CuSbSr [P6_3/mmc]; r2SCAN+rVV10; unit-cell volume (6 atoms): 154.0 Å³; volume per atom: 25.67 Å³
BrH2I3Tl2 [Fmm2]; rVV10; unit-cell volume (32 atoms): 1028 Å³
Si-III; DFT (LDA); cell volume V: 284.0 Å³; number of atoms in the cell: 16
Rh3SbZn2 [P-3m1]; PET-MAD-S 1.6 (machine-learned potential); unit cell volume (6 atoms): 86.68 Å³; volume per atom: 14.45 Å³
As2Ga2InSb [Imm2]; PET-OMat-S (machine-learned potential); volume of the conventional unit cell: 332.1 Å³; number of formula units Z: 2; volume per atom: 27.68 Å³
OSn [Pmn2_1]; PBE+D3(BJ); cell volume: 74.63 Å³; number of atoms in the cell: 4
O12Sc6Ta [R-3]; DFT-PBEsol; volume of the conventional unit cell (hexagonal axes): 642.4 Å³; number of atoms in the cell: 57; volume per atom: 11.27 Å³
Ni3Sc2Y [P4/mmm]; DFT-r2SCAN; unit cell volume (Z = 1): 100.2 Å³
Co6HgSn [R-3m]; DFT-PBEsol; unit cell volume (hexagonal axes): 304.0 Å³; number of atoms in the cell: 24; volume per atom: 12.67 Å³
CdTe2Zn [R3m]; DFT-PBE; unit-cell volume (hexagonal axes): 393.8 Å³; number of atoms in the cell: 12
orthorhombic AgCNS [Pnnm]; DFT-PBEsol; unit-cell volume (16 atoms): 316.2 Å³
BaS2 [I4/mmm]; MACE-MPA-0+D3(BJ) (machine-learned potential) (remark: doubtful: it relaxed to a cell whose proportions differ from the given one's by over 8%); unit cell volume: 169.5 Å³; number of atoms in the cell: 6; volume per atom: 28.26 Å³